Computed values

Ga2Ni2NbTa in P-4m2 by DFT-PBEsol => volume of the unit cell 91.58 Å³, number of formula units Z 1, volume per atom 15.26 Å³
Sn2MgCaBa2 in P-4m2 by DFT-r2SCAN => volume of the unit cell 216.1 Å³, number of formula units Z 1, volume per atom 36.02 Å³
Ta3VN4 in P-6m2 by PET-OMAD-S (machine-learned potential) => volume of the unit cell (Z = 1) 81.04 Å³
Si2SnGe in C2/m by GFN1-xTB (tight binding) (remark: doubtful: a label or description may not fit the structure that was computed) => volume of the unit cell 204.8 Å³, number of formula units Z 2
CaNi3Al2 in P6/mmm by DFT (LDA) => volume of the unit cell (6 atoms) 85.34 Å³
Sn7Sr16PoO32 in P2/m by DFT-r2SCAN => volume of the unit cell (56 atoms) 850.1 Å³
FeGdC2 in Amm2 by DFT-r2SCAN => volume of the unit cell 102.2 Å³, number of formula units Z 2, volume per atom 12.77 Å³
PbCdSeTe in P3m1 by DFT-PBEsol => volume of the unit cell 286.5 Å³, number of atoms in the cell 8
delafossite AgAlO2 in R-3m by DFT (LDA) => volume of the unit cell (hexagonal axes) 127.8 Å³, number of formula units Z 3
cubic elpasolite FeNaCs2F6 by BLYP => volume of the unit cell 703.7 Å³, number of atoms in the cell 40, volume per atom 17.59 Å³
PdHfO4 in P2/c by DFT-r2SCAN => volume of the unit cell (12 atoms) 137.4 Å³
SrCaI3Br in C2/m by r2SCAN+D3(BJ) => volume of the unit cell 997.0 Å³, number of formula units Z 4, volume per atom 41.54 Å³